Crystal; Space group; Functional; Remark; Magnetocrystalline anisotropy energy E_MCA (positive favors an easy axis) [meV per atom]
Co2NiPd; No. 129; DFT-PBEsol; doubtful; -0.025